With r2SCAN with HSE06 band edges, we obtain for a N interstitial in orthorhombic MgGeN2 [Pna2_1] a 0–0 transition energy for electron capture starting from charge state +1 of 2.61 eV, a Franck–Condon shift for electron capture at charge +1 of 0.86 eV, a mean energy of the phonons coupled to electron capture by a center of charge +1 of 121 meV, a lower bound on the Huang–Rhys factor S for electron capture in charge state +1 of 7.1, a classical barrier for electron capture by multiphonon emission at a center of charge +1 of 0.90 eV and a PL peak position for radiative electron capture by the +1 charge state of 1.75 eV.

With r2SCAN+rVV10 with HSE06 band edges, we obtain for a F-for-Se substitution in triclinic InSe3 [P1] (Wyckoff site 1a, x = 0.56, y = 0.9, z = 0.86) a ZPL position for hole capture by a center of charge 0 of 1.03 eV, an E_rel (h⁺ capture at q = 0) of 0.41 eV, a ⟨ħω⟩ (h⁺ capture, initial q = 0) of 18 meV, a lower limit of the Huang-Rhys parameter for hole capture at q = 0 of 22.3, a classical hole capture barrier (q = 0) of 0.23 eV and an emission peak energy for radiative hole capture in charge state 0 of 0.61 eV.

Calculations on a C-for-O substitution in triclinic Au3ScO6 [P-1] (2i site at (0.18, 0.14, 0.65)) with r2SCAN with HSE06 band edges (remark: further charges may be stable) yield a ZPL position for hole capture by a center of charge -1 of 1.57 eV, an E_rel (h⁺ capture at q = -1) of 0.36 eV, a ⟨ħω⟩ (h⁺ capture, initial q = -1) of 58 meV, a classical hole capture barrier (q = -1) of 1.03 eV, an emission peak energy for radiative hole capture in charge state -1 of 1.22 eV and a free-to-bound emission linewidth at 300 K (hole capture in charge state -1) of 0.38 eV.

With r2SCAN+rVV10 with HSE06 band edges, we obtain for a Co-for-Ga substitution in monoclinic GaTeF [Pm] (Wyck. 1b, frac. coords. 0.14 0.5 0.52) a 0–0 transition energy for electron capture starting from charge state 0 of 2.21 eV, a Franck–Condon shift for electron capture at charge 0 of 0.49 eV, a mean energy of the phonons coupled to electron capture by a center of charge 0 of 28 meV, a lower bound on the Huang–Rhys factor S for electron capture in charge state 0 of 17.4, a classical barrier for electron capture by multiphonon emission at a center of charge 0 of 1.53 eV and a PL peak position for radiative electron capture by the 0 charge state of 1.73 eV.

Calculations on a Zn vacancy defect in trigonal CdZnSe2 [P3m1] with r2SCAN+rVV10 with HSE06 band edges yield a 0–0 transition energy for electron capture starting from charge state -1 of 1.07 eV, a Franck–Condon shift for electron capture at charge -1 of 0.39 eV, a mean energy of the phonons coupled to electron capture by a center of charge -1 of 13 meV, a lower bound on the Huang–Rhys factor S for electron capture in charge state -1 of 29.9, a classical barrier for electron capture by multiphonon emission at a center of charge -1 of 0.29 eV and a PL peak position for radiative electron capture by the -1 charge state of 0.67 eV.

Calculations on Zr on Sc's site in orthorhombic LaScO3 [Pnma] with r2SCAN with HSE06 band edges (remark: further charges may be stable) yield a ZPL position for hole capture by a center of charge 0 of 5.17 eV.

Calculations on a N-for-O substitution in orthorhombic YB3O6 [Ibam] (16k position, fractional coordinates 0.15, 0.4, 0.15) with r2SCAN with HSE06 band edges yield a 0–0 transition energy for electron capture starting from charge state 0 of 4.10 eV, a Franck–Condon shift for electron capture at charge 0 of 1.45 eV, a mean energy of the phonons coupled to electron capture by a center of charge 0 of 101 meV, a classical barrier for electron capture by multiphonon emission at a center of charge 0 of 1.21 eV, a PL peak position for radiative electron capture by the 0 charge state of 2.65 eV and a full width at half maximum of the emission band at 300 K for electron capture at charge 0 of 0.92 eV.

Calculations on a Hg-on-S antisite defect in trigonal MgHgS2 [P3m1] (Wyckoff site 1a, x = 0, y = 0, z = 0.63) with r2SCAN with HSE06 band edges yield a ZPL position for hole capture by a center of charge 0 of 1.12 eV, an E_rel (h⁺ capture at q = 0) of 0.48 eV, a ⟨ħω⟩ (h⁺ capture, initial q = 0) of 19 meV, a classical hole capture barrier (q = 0) of 0.22 eV, an emission peak energy for radiative hole capture in charge state 0 of 0.64 eV and a free-to-bound emission linewidth at 300 K (hole capture in charge state 0) of 0.38 eV.

Calculations on C on O's site in moganite (SiO2) [C2/c] (site 8f at 0.21 0.43 0.69) with r2SCAN with HSE06 band edges (remark: further charges may be stable) yield a ZPL position for hole capture by a center of charge -1 of 5.03 eV, an E_rel (h⁺ capture at q = -1) of 1.21 eV, a ⟨ħω⟩ (h⁺ capture, initial q = -1) of 87 meV, a lower limit of the Huang-Rhys parameter for hole capture at q = -1 of 13.9, a classical hole capture barrier (q = -1) of 3.04 eV and an emission peak energy for radiative hole capture in charge state -1 of 3.83 eV.

With r2SCAN with HSE06 band edges, we obtain for a Co-for-W substitution in rhombohedral La6WO12 [R-3] (remark: further charges may be stable) a 0–0 transition energy for electron capture starting from charge state -1 of 2.81 eV, a Franck–Condon shift for electron capture at charge -1 of 0.62 eV, a mean energy of the phonons coupled to electron capture by a center of charge -1 of 59 meV, a lower bound on the Huang–Rhys factor S for electron capture in charge state -1 of 10.5, a classical barrier for electron capture by multiphonon emission at a center of charge -1 of 1.92 eV and a PL peak position for radiative electron capture by the -1 charge state of 2.18 eV.

Calculations on a La vacancy defect in beta-La2WO6 (Wyckoff site 4a, x = 0.24, y = 0.05, z = 0.17) with r2SCAN with HSE06 band edges (remark: further charges may be stable) yield a 0–0 transition energy for electron capture starting from charge state 0 of 3.13 eV, a Franck–Condon shift for electron capture at charge 0 of 1.83 eV, a PL peak position for radiative electron capture by the 0 charge state of 1.31 eV and a full width at half maximum of the emission band at 300 K for electron capture at charge 0 of 0.87 eV.

Calculations on an As-on-Ga antisite defect in cubic Ga4As3P [P-43m] with r2SCAN with HSE06 band edges (remark: further charges may be stable) yield a 0–0 transition energy for electron capture starting from charge state +1 of 0.85 eV, a Franck–Condon shift for electron capture at charge +1 of 0.18 eV, a mean energy of the phonons coupled to electron capture by a center of charge +1 of 28 meV, a lower bound on the Huang–Rhys factor S for electron capture in charge state +1 of 6.4, a classical barrier for electron capture by multiphonon emission at a center of charge +1 of 0.63 eV and a PL peak position for radiative electron capture by the +1 charge state of 0.67 eV.

Calculations on a S-for-O substitution in triclinic Ag6Mo10O33 [P-1] (2i site at (0.04, 0.62, 0.63)) with r2SCAN with HSE06 band edges (remark: further charges may be stable) yield a 0–0 transition energy for electron capture starting from charge state +1 of 2.31 eV, a Franck–Condon shift for electron capture at charge +1 of 0.52 eV, a mean energy of the phonons coupled to electron capture by a center of charge +1 of 62 meV, a classical barrier for electron capture by multiphonon emission at a center of charge +1 of 1.53 eV, a PL peak position for radiative electron capture by the +1 charge state of 1.79 eV and a full width at half maximum of the emission band at 300 K for electron capture at charge +1 of 0.46 eV.

With DFT-HSE06, we obtain for a Li-for-Ca substitution in olivine-type Ca2GeO4 (Wyckoff site 4a, x = 0, y = 0, z = 0) (remark: further charges may be stable) a 0–0 transition energy for electron capture starting from charge state 0 of 4.43 eV, a Franck–Condon shift for electron capture at charge 0 of 1.37 eV, a mean energy of the phonons coupled to electron capture by a center of charge 0 of 58 meV, a lower bound on the Huang–Rhys factor S for electron capture in charge state 0 of 23.9, a classical barrier for electron capture by multiphonon emission at a center of charge 0 of 1.69 eV and a PL peak position for radiative electron capture by the 0 charge state of 3.05 eV.

With r2SCAN with HSE06 band edges, we obtain for a K-for-Ba substitution in cubic Ba2MgMoO6 [Fm-3m] a 0–0 transition energy for electron capture starting from charge state 0 of 2.70 eV, a Franck–Condon shift for electron capture at charge 0 of 1.17 eV, a mean energy of the phonons coupled to electron capture by a center of charge 0 of 49 meV, a lower bound on the Huang–Rhys factor S for electron capture in charge state 0 of 23.7, a classical barrier for electron capture by multiphonon emission at a center of charge 0 of 0.50 eV and a PL peak position for radiative electron capture by the 0 charge state of 1.53 eV.

With r2SCAN with HSE06 band edges, we obtain for a F-on-O antisite defect in orthorhombic Al2GeO4F2 [Pnma] (on the 4c site with fractional coordinates (0.03, 0.25, 0.28)) a ZPL position for hole capture by a center of charge 0 of 4.88 eV, an E_rel (h⁺ capture at q = 0) of 2.13 eV, a ⟨ħω⟩ (h⁺ capture, initial q = 0) of 67 meV, a lower limit of the Huang-Rhys parameter for hole capture at q = 0 of 31.7, a classical hole capture barrier (q = 0) of 0.89 eV and an emission peak energy for radiative hole capture in charge state 0 of 2.75 eV.

With r2SCAN with HSE06 band edges, we obtain for a Li-for-Ca substitution in double perovskite Ca2MgWO6 a 0–0 transition energy for electron capture starting from charge state 0 of 3.57 eV, a Franck–Condon shift for electron capture at charge 0 of 1.42 eV, a mean energy of the phonons coupled to electron capture by a center of charge 0 of 51 meV, a lower bound on the Huang–Rhys factor S for electron capture in charge state 0 of 27.8, a classical barrier for electron capture by multiphonon emission at a center of charge 0 of 0.81 eV and a PL peak position for radiative electron capture by the 0 charge state of 2.15 eV.

With DFT-HSE06, we obtain for a W-for-Y substitution in Y3Al5O12 garnet a 0–0 transition energy for electron capture starting from charge state +2 of 3.46 eV, a Franck–Condon shift for electron capture at charge +2 of 1.34 eV, a mean energy of the phonons coupled to electron capture by a center of charge +2 of 73 meV, a lower bound on the Huang–Rhys factor S for electron capture in charge state +2 of 18.5, a classical barrier for electron capture by multiphonon emission at a center of charge +2 of 0.83 eV and a PL peak position for radiative electron capture by the +2 charge state of 2.11 eV.

With r2SCAN with HSE06 band edges, we obtain for an O vacancy defect in tetragonal BaCu2O2 [I4_1/amd] (remark: further charges may be stable) a 0–0 transition energy for electron capture starting from charge state +1 of 1.69 eV, a Franck–Condon shift for electron capture at charge +1 of 0.42 eV, a mean energy of the phonons coupled to electron capture by a center of charge +1 of 27 meV, a lower bound on the Huang–Rhys factor S for electron capture in charge state +1 of 15.5, a classical barrier for electron capture by multiphonon emission at a center of charge +1 of 0.97 eV and a PL peak position for radiative electron capture by the +1 charge state of 1.27 eV.

Calculations on a Mo-for-vanadium substitution in trigonal BaAg2MgV2O8 [P-3] with r2SCAN with HSE06 band edges yield a ZPL position for hole capture by a center of charge 0 of 3.43 eV, an E_rel (h⁺ capture at q = 0) of 1.13 eV, a ⟨ħω⟩ (h⁺ capture, initial q = 0) of 59 meV, an emission peak energy for radiative hole capture in charge state 0 of 2.30 eV and a free-to-bound emission linewidth at 300 K (hole capture in charge state 0) of 0.67 eV.

With r2SCAN+rVV10 with HSE06 band edges, we obtain for a Te-on-vanadium antisite defect in monoclinic ScVTe2O8 [P2_1/c] a 0–0 transition energy for electron capture starting from charge state 0 of 2.18 eV, a Franck–Condon shift for electron capture at charge 0 of 1.37 eV, a PL peak position for radiative electron capture by the 0 charge state of 0.82 eV and a full width at half maximum of the emission band at 300 K for electron capture at charge 0 of 0.72 eV.

Calculations on a Nb-for-Ti substitution in orthorhombic K2TiO3 [Cmcm] with r2SCAN with HSE06 band edges (remark: further charges may be stable) yield a ZPL position for hole capture by a center of charge 0 of 3.98 eV, an E_rel (h⁺ capture at q = 0) of 0.98 eV, a ⟨ħω⟩ (h⁺ capture, initial q = 0) of 77 meV, a lower limit of the Huang-Rhys parameter for hole capture at q = 0 of 12.7 and an emission peak energy for radiative hole capture in charge state 0 of 3.00 eV.

Calculations on V on Ag's site in BaAgTeF [P4/nmm] with r2SCAN+rVV10 with HSE06 band edges yield a ZPL position for hole capture by a center of charge 0 of 1.40 eV, an E_rel (h⁺ capture at q = 0) of 0.31 eV, a ⟨ħω⟩ (h⁺ capture, initial q = 0) of 14 meV, a lower limit of the Huang-Rhys parameter for hole capture at q = 0 of 23.0, a classical hole capture barrier (q = 0) of 0.96 eV and an emission peak energy for radiative hole capture in charge state 0 of 1.09 eV.

Calculations on Li vacancy in LiAlTe2 [I-42d] with r2SCAN+rVV10 with HSE06 band edges (remark: further charges may be stable) yield a 0–0 transition energy for electron capture starting from charge state 0 of 2.43 eV, a Franck–Condon shift for electron capture at charge 0 of 0.27 eV, a mean energy of the phonons coupled to electron capture by a center of charge 0 of 31 meV, a lower bound on the Huang–Rhys factor S for electron capture in charge state 0 of 8.6, a classical barrier for electron capture by multiphonon emission at a center of charge 0 of 4.44 eV and a PL peak position for radiative electron capture by the 0 charge state of 2.17 eV.